Computed values

At the MACE-MPA-0 (machine-learned potential) level, Ti₅C₄O in Immm, No. 71 shows a volume of 10.1 Å³/atom.